Within r2SCAN+U, KCr2OsO6 (P6322) is found to have a volume of the unit cell of 296.6 Å³, a number of formula units Z of 2 and a volume per atom of 14.83 Å³. Within GGA-PBEsol, In4NPAs2 (R3m) is found to have a volume of the unit cell (hexagonal axes) of 577.9 Å³ and a number of formula units Z of 3. CeMg2Si2 (P4/mmm) was studied in r²SCAN, where its volume of the unit cell (5 atoms) equals 104.9 Å³ and its volume per atom equals 20.99 Å³. Within B3LYP, Cs2PdTeO6 (P-3m1) is found to have a volume of the unit cell of 205.2 Å³, a number of atoms in the cell of 10 and a volume per atom of 20.52 Å³. Within mBEEF, LiBC (P-6m2) is found to have a volume of the unit cell (Z = 1) of 22.65 Å³. YZrZn2 (Fm-3m) was studied in GGA-PBEsol, where its volume of the unit cell (16 atoms) equals 314.6 Å³. Within PBE+U, LiCr11O17 (R3m) is found to have a volume of the unit cell (hexagonal axes) of 1125 Å³ and a number of atoms in the cell of 87. Na2GeCl6 (Fm-3m) was studied in r2SCAN+rVV10, where its volume of the unit cell equals 846.4 Å³, its number of atoms in the cell equals 36 and its volume per atom equals 23.51 Å³. fcc Pd was studied in LDA, where its volume of the unit cell equals 56.65 Å³ and its number of atoms in the cell equals 4. Al2CTe (P-4m2) was studied in r²SCAN, where its volume of the unit cell equals 75.06 Å³, its number of formula units Z equals 1 and its volume per atom equals 18.76 Å³. ScAgSe2 (R3m) was studied in HSE, where its volume of the unit cell (hexagonal axes, 12 atoms) equals 287.4 Å³ and its volume per atom equals 23.95 Å³. TiSn3S8 (R-3m) was studied in SevenNet-l3i5 (machine-learned potential), where its volume of the unit cell (hexagonal axes, Z = 3) equals 846.3 Å³. CoAuSb2 (P-3m1) was studied in r²SCAN, where its volume of the unit cell (4 atoms) equals 79.68 Å³. NaAgO (P4/nmm) was studied in SevenNet-l3i5 (machine-learned potential), where its volume of the unit cell (6 atoms) equals 91.57 Å³. Within r2SCAN+rVV10, TlIn3I4 (Pmm2) is found to have a volume of the unit cell of 293.3 Å³ and a number of atoms in the cell of 8. Within GGA-PBEsol, Zr2Au4ZnAl (P-3m1) is found to have a volume of the unit cell of 144.4 Å³, a number of atoms in the cell of 8 and a volume per atom of 18.05 Å³. ZnP2 (Pna21) was studied in r²SCAN, where its volume of the unit cell equals 235.2 Å³ and its number of atoms in the cell equals 12. Within GGA-PBEsol, HgCdSe2 (R3m) is found to have a volume of the unit cell (hexagonal axes) of 683.8 Å³ and a number of formula units Z of 6. Na3Sc8Zr3S16 (P63/mmc) was studied in r²SCAN, where its volume of the unit cell (Z = 2) equals 1202 Å³. Within GGA-PBE, Zr2SnPtS8 (C2/m) is found to have a volume of the unit cell (24 atoms) of 558.1 Å³. B2 IrAl was studied in LDA, where its volume of the unit cell equals 26.22 Å³ and its number of formula units Z equals 1. Within HSE, MgH2OCl2 (Pnma) is found to have a volume of the unit cell (Z = 4) of 374.2 Å³. Within LDA, Sc2O3 (Pbcn) is found to have a volume of the unit cell (Z = 4) of 216.6 Å³ and a volume per atom of 10.83 Å³. Fe3Ni2 (P4/mmm) was studied in vdW-DF-cx, where its volume of the unit cell equals 108.4 Å³ and its number of formula units Z equals 2. Sr2Ni2Sb2N (P-1) was studied in GGA-PBEsol, where its volume of the unit cell (Z = 1) equals 146.6 Å³. Within LDA, Li2MgIn (Fm-3m) is found to have a volume of the unit cell of 276.1 Å³, a number of atoms in the cell of 16 and a volume per atom of 17.26 Å³. MoSeTe (Pm) was studied in optB88-vdW, where its volume of the unit cell (12 atoms) equals 293.5 Å³. Ti3RhPt2 (P4/mmm) was studied in r²SCAN, where its volume of the unit cell equals 90.61 Å³ and its number of formula units Z equals 1. Within r²SCAN, Ni3In4Sn (P4mm) is found to have a volume of the unit cell of 144.9 Å³, a number of atoms in the cell of 8 and a volume per atom of 18.11 Å³. YTaGe2 (Pmc21) was studied in GGA-PBE, where its volume of the unit cell equals 154.4 Å³, its number of formula units Z equals 2 and its volume per atom equals 19.31 Å³. CaCoCrVSe6 (Cm) was studied in r²SCAN, where its volume of the unit cell (60 atoms) equals 1367 Å³. ZnBe3Se3S (Pmn21) was studied in r²SCAN, where its volume of the unit cell (16 atoms) equals 283.8 Å³.